Calculated properties

| compound | functional | out-of-plane interlayer stiffness [GPa/nm] | tangential interface stiffness (K$_{t}$) [GPa/nm] | vertical gap between the layers' outermost atomic centres [Å] |
|---|---|---|---|---|
| bilayer GaGeSe | r²SCAN+rVV10 | 41.9 | 12.3 | 3.263 |
| bilayer Ta3IrSe8 | r²SCAN+rVV10 | 59.0 | 19.1 | 2.76 |